Computed values

CdPt₅Pd₂ [#139] / MACE-MPA-0 (machine-learned potential) / shear modulus (Hill average) 59.53 GPa / Young's modulus (Hill average) 161.4 GPa / elastic constant C11 234.0 GPa / elastic constant C12 162.5 GPa / elastic constant C13 162.5 GPa / elastic constant C33 238.6 GPa
Cu₂HgSiSe₄ [#121] / PET-OMAD-S (machine-learned potential) / shear modulus (Hill average) 22.94 GPa / Young's modulus (Hill average) 61.76 GPa / elastic constant C11 87.84 GPa / elastic constant C12 59.80 GPa / elastic constant C13 57.78 GPa / elastic constant C33 77.59 GPa
CsAgO₂ [#15] / DFT (PBEsol) / shear modulus (Hill average) 9.52 GPa / Young's modulus (Hill average) 25.47 GPa / Poisson's ratio (Hill average) 0.338 / longitudinal speed of sound in a polycrystal 2.871 km/s / transverse speed of sound in a polycrystal 1.419 km/s
MgHf₅Ni₆ [#71] / MACE-MPA-0 (machine-learned potential) / shear modulus (Hill average) 39.83 GPa / Young's modulus (Hill average) 107.5 GPa / highest zone-centre vibration of the computed cell 249.6 cm⁻¹ / Poisson's ratio (Hill average) 0.350 / longitudinal speed of sound in a polycrystal 3.972 km/s / transverse speed of sound in a polycrystal 1.909 km/s
Fr₂KAlCl₆ [#225] / PET-MAD-S 1.6 (machine-learned potential) / shear modulus (Hill average) 11.79 GPa / Young's modulus (Hill average) 30.17 GPa / elastic constant C11 46.97 GPa / elastic constant C12 10.73 GPa / elastic constant C44 8.78 GPa / Poisson's ratio (Hill average) 0.280
SnGeSe₂ [#123] / r2SCAN meta-GGA / shear modulus (Hill average) 37.63 GPa / Young's modulus (Hill average) 92.58 GPa / elastic constant C11 105.5 GPa / elastic constant C12 55.64 GPa / elastic constant C13 10.58 GPa / elastic constant C33 149.7 GPa
TaTi₂ [#227] / PET-OMat-S (machine-learned potential) / shear modulus (Hill average) 12.77 GPa / Young's modulus (Hill average) 36.98 GPa / elastic constant C11 148.8 GPa / elastic constant C12 101.8 GPa / elastic constant C44 8.29 GPa / Poisson's ratio (Hill average) 0.448
Sr₃In₂O₅Te [#123] / r2SCAN meta-GGA / shear modulus (Hill average) 37.43 GPa / Young's modulus (Hill average) 97.98 GPa / elastic constant C11 157.1 GPa / elastic constant C12 106.4 GPa / elastic constant C13 47.51 GPa
PbRu₂O₆ [#162] / DFT (PBEsol) / shear modulus (Hill average) 43.09 GPa / Young's modulus (Hill average) 112.4 GPa / elastic constant C11 224.2 GPa / elastic constant C12 126.7 GPa / elastic constant C13 60.32 GPa / elastic constant C33 81.44 GPa
Al₂CS [#115] / PET-OMat-S (machine-learned potential) / shear modulus (Hill average) 67.00 GPa / Young's modulus (Hill average) 167.5 GPa / elastic constant C11 239.9 GPa / elastic constant C12 20.93 GPa / elastic constant C13 75.02 GPa / elastic constant C33 183.0 GPa
MgTl₂ZnF₆ [#225] / PET-MAD-S 1.6 (machine-learned potential) / shear modulus (Hill average) 36.65 GPa / Young's modulus (Hill average) 95.13 GPa / elastic constant C11 122.3 GPa / elastic constant C12 56.46 GPa / elastic constant C44 39.36 GPa / Poisson's ratio (Hill average) 0.298
InGeP [#156] / PET-OMat-S (machine-learned potential) / shear modulus (Hill average) 33.60 GPa / Young's modulus (Hill average) 84.05 GPa / elastic constant C11 105.0 GPa / elastic constant C12 33.78 GPa / elastic constant C13 26.21 GPa / elastic constant C33 123.4 GPa
Al₂GeO₅ [#63] / MACE-MPA-0+D3(BJ) (machine-learned potential) / shear modulus (Hill average) 100.7 GPa / Young's modulus (Hill average) 257.5 GPa / highest zone-centre vibration of the computed cell 898.7 cm⁻¹ / Poisson's ratio (Hill average) 0.278 / longitudinal speed of sound in a polycrystal 8.745 km/s / transverse speed of sound in a polycrystal 4.846 km/s
ZrCr₃Mo₃P₄ [#187] / SevenNet-l3i5 (machine-learned potential) / shear modulus (Hill average) 62.82 GPa / Young's modulus (Hill average) 171.2 GPa / elastic constant C11 273.7 GPa / elastic constant C12 172.1 GPa / elastic constant C13 174.9 GPa / elastic constant C33 276.8 GPa
Co4ZnGa3 [R-3m] / PET-OMat-S (machine-learned potential) / shear modulus (Hill average) 80.05 GPa / Young's modulus (Hill average) 207.8 GPa / elastic constant C11 299.4 GPa / elastic constant C12 118.9 GPa / elastic constant C13 96.73 GPa / elastic constant C33 321.4 GPa
Cd2Ge2P3As [C2] / PET-OMat-S+D3(BJ) (machine-learned potential) / shear modulus (Hill average) 33.53 GPa / Young's modulus (Hill average) 86.13 GPa / Poisson's ratio (Hill average) 0.284 / longitudinal speed of sound in a polycrystal 4.782 km/s / transverse speed of sound in a polycrystal 2.626 km/s / elastic Debye temperature 306.6 K